According to HSE06, the F_O-Ga_Zr complex in monoclinic zirconia has a binding energy (positive if they attract) (F_O(+1) + Ga_Zr(0) → F_O–Ga_Zr(+1)) of 0.27 eV, a binding energy (positive if they attract) (F_O(+1) + Ga_Zr(-1) → F_O–Ga_Zr(0)) of 0.56 eV and a binding energy (positive if they attract) (F_O(0) + Ga_Zr(-1) + e⁻ → F_O–Ga_Zr(-2)) of 0.95 eV.
At the PBE0 level, the Si_Ga-V_Zn complex in IGZO [P2/m] (long-range-ordered alloy) shows a binding energy (positive if they attract) (Si_Ga(+1) + v_Zn(-2) → Si_Ga–v_Zn(-1)) of 0.93 eV.
According to r2SCAN, the C_O-Sn_Ga complex in monoclinic gallium oxide (remark: C_O–Sn_Ga(+5) may not be converged) has a binding energy (positive if they attract) (C_O(+4) + Sn_Ga(+1) → C_O–Sn_Ga(+5)) of -0.97 eV.
According to HSE06, Ge on La's site next to a vacancy of La in hexagonal La2O3 [P-3m1] (remark: some electrons of Ge_La–v_La(-6) may be the host's own; Ge_La–v_La(-6) may not be converged; Ge_La–v_La can rearrange into a lower defect; the host may rearrange around Ge_La–v_La(-6)) has a binding energy (positive if they attract) (Fermi level at the conduction band's bottom) of -0.72 eV.
At the HSE06 level, the Sn_In-V_In complex in bixbyite indium oxide [Ia-3] (remark: the host may rearrange around Sn_In–v_In(+2); the host may rearrange around v_In(+1)) shows a binding energy (positive if they attract) (Sn_In(+1) + v_In(+1) → Sn_In–v_In(+2)) of 0.18 eV.
At the HSE06 level, Mg on Si's site next to Mg on Si's site in β-Si3N4 [P63/m] (remark: the host may rearrange around Mg_Si–Mg_Si(+1); a lower state of Mg_Si–Mg_Si(+1) may be missing) shows a binding energy (positive if they attract) (Mg_Si(0) + Mg_Si(0) + h⁺ → Mg_Si–Mg_Si(+1)) of 1.88 eV.
At the PBE0 level, the F_O-V_Si complex in alpha-quartz silica [P3_221] (remark: v_Si(-3) may not be converged) shows a binding energy (positive if they attract) (F_O(+1) + v_Si(-3) → F_O–v_Si(-2)) of 5.94 eV.
At the r2SCAN level, the La_Zr-W_Hf complex in HZO [Pc] (long-range-ordered alloy) (remark: some electrons of La_Zr–W_Hf(-5) may be the host's own; La_Zr–W_Hf(-5) may not be converged; some electrons of W_Hf(-4) may be the host's own) shows a binding energy (positive if they attract) (La_Zr(-1) + W_Hf(-4) → La_Zr–W_Hf(-5)) of -0.18 eV.
At the HSE06 level, Al on Ga's site next to a vacancy of Ga in wurtzite GaN [P63mc] shows a binding energy (positive if they attract) (Fermi level at the valence band's top) of 0.00 eV, a binding energy (positive if they attract) (Fermi level at mid-gap) of 0.05 eV, a binding energy (positive if they attract) (Fermi level at the conduction band's bottom) of 0.08 eV and a binding energy (positive if they attract) (between neutral defects) of 0.02 eV.
According to PBE0, the Ta_Hf-Zr_Hf complex in ferroelectric orthorhombic hafnium oxide has a binding energy (positive if they attract) (Ta_Hf(+1) + Zr_Hf(0) → Ta_Hf–Zr_Hf(+1)) of 0.01 eV, a binding energy (positive if they attract) (Ta_Hf(0) + Zr_Hf(0) → Ta_Hf–Zr_Hf(0)) of 0.01 eV and a binding energy (positive if they attract) (Ta_Hf(-1) + Zr_Hf(0) → Ta_Hf–Zr_Hf(-1)) of 0.02 eV.
At the HSE06 level, the C_Al-La_Al complex in alpha-alumina (remark: C_Al–La_Al(-4) has rearranged away from the named sites; the host may rearrange around C_Al–La_Al(-4); C_Al–La_Al(-4) may not be converged; the host may rearrange around C_Al(-3)) shows a binding energy (positive if they attract) (C_Al(-3) + La_Al(0) + e⁻ → C_Al–La_Al(-4)) of 2.54 eV.
At the r2SCAN level, the Si_Zn-Si_Zn complex in wurtzite zinc oxide [P6_3mc] (remark: Si_Zn–Si_Zn(+4) may not be converged) shows a binding energy (positive if they attract) (Si_Zn(+2) + Si_Zn(+2) → Si_Zn–Si_Zn(+4)) of -2.15 eV.